Computed values

When trigonal ZnGe4Te5 [No. 156] is calculated with HSEsol, the unit cell volume (Z = 1) is 268.0 Å³ and the volume per atom is 26.80 Å³.
When tetragonal BaSr3Sb2O [No. 107] is calculated with DFT-HSE06, the unit cell volume (Z = 2) is 447.9 Å³ and the volume per atom is 32.00 Å³.
We ran r2SCAN+rVV10 on BaSrAs3 [Pnna] and found that its unit cell volume is 575.8 Å³ and its number of formula units Z is 4.
We ran DFT-PBE on NaCl-type LiH and found that its unit cell volume (8 atoms) is 65.65 Å³.